Simulation summary

Ag₂PdO₂ in #12 by r2SCAN meta-GGA -> conduction-band effective mass 0.74 m_e
V₂O₃F₃ in #1 by r2SCAN+U -> conduction-band effective mass 39.00 m_e
triclinic Na₄P₄O₁₂·4H₂O by r2SCAN meta-GGA -> conduction-band effective mass 0.55 m_e
NaTlW2O8 in P2/c by r2SCAN meta-GGA -> conduction-band effective mass 4.50 m_e